- Hf3Pd3CuAu2In3 (Imm2): LDA (remark: doubtful: it includes the strain energy of another functional's geometry) ΔE_mix vs. F-43m HfPdCuIn and F-43m HfPdAuIn 5.149 meV atom⁻¹